Simulation summary

crystal  space group  method  remark  result
Mg3Hg2ZnSe6  P3m1  DFT-LDA  -  unit cell volume 316.2 Å³; number of atoms in the cell 12
HfZrPtSe₆  P3m1  SCAN+rVV10  -  unit cell volume 216.2 Å³; number of atoms in the cell 9; volume per atom 24.02 Å³
CrB₃  R3̄m  DFT (PBEsol)  -  unit cell volume (hexagonal axes) 187.0 Å³; number of formula units Z 6
Zr₂Si₅C₇  R3m  r2SCAN meta-GGA  -  unit cell volume (hexagonal axes, Z = 3) 503.2 Å³
Mg₄Pd₂PtAg  R3̄m  r2SCAN meta-GGA  -  unit cell volume (hexagonal axes) 388.3 Å³; number of formula units Z 3
MgTiCl₃  Cmcm  DFT (PBEsol)  doubtful: it relaxed to a cell whose proportions differ from the given one's by over 8%  unit cell volume (20 atoms) 399.9 Å³; volume per atom 20.00 Å³
Cs₂FI  R3̄m  PET-MAD-S 1.6 (machine-learned potential)  -  unit cell volume (hexagonal axes, Z = 3) 472.3 Å³
HgZn₂STe₂  I4̄m2  DFT (PBEsol)  -  unit cell volume 320.6 Å³; number of formula units Z 2; volume per atom 26.72 Å³
L12 Mn₃Ge  Pm3̄m  r2SCAN meta-GGA  -  unit cell volume 55.28 Å³; number of atoms in the cell 4
Sc₃Ru₂Zn₄  C2/m  DFT (PBEsol)  -  unit cell volume (18 atoms) 292.7 Å³
spinel ZnSc₂S₄  -  HSEsol  -  unit cell volume 1129 Å³; number of formula units Z 8
Pb₂Sn₂S₃Te  P1̄  r²SCAN+rVV10  -  unit cell volume 215.5 Å³; number of formula units Z 1
Ir₄Pt₆Ni₂CuAu₃  P1  DFT (PBEsol)  -  unit cell volume 230.6 Å³; number of atoms in the cell 16
Ce₂Ru₅Ge₄  Fmmm  r2SCAN meta-GGA  -  unit cell volume 804.8 Å³; number of atoms in the cell 44
Mo₂SBr₂  Cmcm  r²SCAN+rVV10  -  unit cell volume 1380 Å³; number of atoms in the cell 60
Ti₂Mn₂VNiAl₂  P4̄m2  r2SCAN meta-GGA  -  unit cell volume (8 atoms) 112.7 Å³